Computed values

LuCmSe3 (Cmcm)
functional: r2SCAN+rVV10
unit cell volume (20 atoms): 505.6 Å³

MoNbN2 (R-3m)
functional: PET-OMAD-S (machine-learned potential)
remark: doubtful: it relaxed to a cell whose proportions differ from the given one's by over 8%
cell volume (hexagonal axes, 12 atoms): 121.9 Å³
volume per atom: 10.16 Å³